According to r2SCAN meta-GGA, Na2CeCdO4 [P2/m, No. 10] has a volume of the unit cell of 110.4 Å³, a number of atoms in the cell of 8 and a volume per atom of 13.80 Å³.
According to r2SCAN+rVV10, Li2ZnSiS4 [I-42m, No. 121] has a volume of the unit cell of 301.4 Å³ and a number of formula units Z of 2.
At the r2SCAN+rVV10 level, TlHfSeS [P3m1, No. 156] shows a volume of the unit cell of 102.3 Å³ and a number of formula units Z of 1.
At the GGA-PBE level, Ag2I3 [R-3c, No. 167] shows a volume of the unit cell (hexagonal axes, Z = 6) of 988.0 Å³ and a volume per atom of 32.93 Å³.
According to r2SCAN+rVV10, KNaPd2S4 [C2/m] has a volume of the unit cell of 663.0 Å³, a number of formula units Z of 4 and a volume per atom of 20.72 Å³.
According to PET-OMat-S (machine-learned potential), La2Pt4Al3Si [P-4m2] has a volume of the unit cell of 193.8 Å³ and a number of formula units Z of 1.
According to r2SCAN meta-GGA, Li2SiO3 [Cc] has a volume of the unit cell of 234.3 Å³ and a number of formula units Z of 4.
At the r2SCAN meta-GGA level, CaVO3Cl [Pnma] shows a volume of the unit cell of 420.5 Å³ and a number of formula units Z of 4.
According to r2SCAN meta-GGA, VRuRh5Ir [Immm, No. 71] has a volume of the unit cell of 218.2 Å³ and a number of atoms in the cell of 16.
At the HSE06 hybrid DFT level, NiAs-type manganese selenide shows a volume of the unit cell (Z = 2) of 80.92 Å³ and a volume per atom of 20.23 Å³.
According to DFT-LDA, Hf3SnO8 [P-4m2] has a volume of the unit cell (Z = 1) of 128.6 Å³.
At the r2SCAN meta-GGA level, CaAuCd3 [I4mm] shows a volume of the unit cell of 239.4 Å³, a number of formula units Z of 2 and a volume per atom of 23.94 Å³.
According to r2SCAN meta-GGA, Li3Al [Pm-3m] has a volume of the unit cell of 69.40 Å³ and a number of atoms in the cell of 4.
At the r2SCAN meta-GGA level, Rb2LiIrI5Br [Cm] shows a volume of the unit cell of 751.4 Å³ and a number of formula units Z of 2.
According to r2SCAN meta-GGA, Fe3Rh2 [R-3m, No. 166] has a volume of the unit cell (hexagonal axes, Z = 3) of 196.3 Å³ and a volume per atom of 13.09 Å³.
According to GGA-PBE, yttrium(III) telluride [Fddd, No. 70] has a volume of the unit cell (Z = 16) of 2831 Å³ and a volume per atom of 35.39 Å³.